Simulation summary

Pt$_6$TaMg (space group Fm$\bar{3}$m, #225)
functional: r2SCAN meta-GGA
cell volume: 490.6 Å³
number of atoms in the cell: 32
volume per atom: 15.33 Å³

Sn$_3$Si$_3$C$_4$Ge$_2$ (space group P3m1, #156)
functional: rev-vdW-DF2
cell volume: 201.3 Å³
number of formula units Z: 1
volume per atom: 16.78 Å³

Pd$_3$La$_3$Ge (space group Imm2, #44)
functional: SevenNet-l3i5 (machine-learned potential)
cell volume: 352.1 Å³
number of formula units Z: 2
volume per atom: 25.15 Å³

rock-salt TiC (space group Fm$\bar{3}$m, #225)
functional: GGA-PBEsol
cell volume: 79.21 Å³
number of atoms in the cell: 8
volume per atom: 9.901 Å³

RbH$_3$Se$_2$O$_6$ (space group P2$_1$2$_1$2$_1$, #19)
functional: rev-vdW-DF2
cell volume (48 atoms): 655.7 Å³

AlGaN$_2$ (space group P3m1, #156)
functional: PET-MAD-S 1.6 (machine-learned potential)
cell volume: 174.4 Å³
number of formula units Z: 4

LaSrO$_4$ (space group Cm, #8)
functional: MACE-MPA-0 (machine-learned potential)
cell volume: 202.6 Å³
number of formula units Z: 2
volume per atom: 16.88 Å³

W$_8$Ta$_3$Zr (space group P3m1, #156)
functional: GGA-PBEsol
cell volume (Z = 1): 208.1 Å³

IrMg$_2$H$_3$ (space group Fmmm, #69)
functional: GGA-PBEsol
cell volume (48 atoms): 527.5 Å³
volume per atom: 10.99 Å³

C12H18N6O (space group C2/c)
functional: r²SCAN+rVV10
cell volume (148 atoms): 1279 Å³

NiCoRu$_2$Ge$_4$ (space group R$\bar{3}$m, #166)
functional: SevenNet-0 (machine-learned potential)
remark: doubtful: it relaxed to a cell whose proportions differ from the given one's by over 8%
cell volume (hexagonal axes): 326.2 Å³
number of atoms in the cell: 24
volume per atom: 13.59 Å³

PtRu (space group P$\bar{6}$m2, #187)
functional: r2SCAN meta-GGA
cell volume (Z = 1): 28.94 Å³
volume per atom: 14.47 Å³

Zr$_5$Si (space group Cmmm, #65)
functional: GGA-PBEsol
cell volume: 242.8 Å³
number of formula units Z: 2

MgNb2O6 (space group Pbcn)
functional: HSE06 hybrid DFT
cell volume: 406.8 Å³
number of atoms in the cell: 36
volume per atom: 11.30 Å³

Cr$_8$Mo (space group I4/mmm, #139)
functional: r2SCAN meta-GGA
cell volume: 238.3 Å³
number of formula units Z: 2
volume per atom: 13.24 Å³

Pd$_3$Sc$_2$Si$_4$ (space group Cmce, #64)
functional: r2SCAN meta-GGA
cell volume (36 atoms): 559.1 Å³
volume per atom: 15.53 Å³

Ga$_2$Na$_2$S$_3$Se (space group R3m, #160)
functional: rev-vdW-DF2
cell volume (hexagonal axes): 618.8 Å³
number of formula units Z: 3

Zn$_4$VTi (space group P4/mmm, #123)
functional: PET-OMat-S (machine-learned potential)
cell volume (Z = 1): 87.22 Å³
volume per atom: 14.54 Å³

ScIr3Al2 (space group P4/mmm)
functional: OFR2
cell volume: 86.09 Å³
number of atoms in the cell: 6

brannerite-type MgV2O6 (space group C2/m)
functional: rVV10
cell volume: 207.7 Å³
number of formula units Z: 2

InZn$_2$Rh (space group I$\bar{4}$m2, #119)
functional: HSE06 hybrid DFT
cell volume (Z = 2): 124.1 Å³
volume per atom: 15.51 Å³

Cu$_2$PtSc$_2$ (space group Immm, #71)
functional: r2SCAN meta-GGA
cell volume: 164.8 Å³
number of formula units Z: 2
volume per atom: 16.48 Å³

WSc$_6$O$_{12}$ (space group R$\bar{3}$, #148)
functional: r2SCAN meta-GGA
cell volume (hexagonal axes, 57 atoms): 651.3 Å³

Al$_4$Pd$_3$IrLa$_2$ (space group P$\bar{4}$m2, #115)
functional: r2SCAN meta-GGA
cell volume: 194.4 Å³
number of formula units Z: 1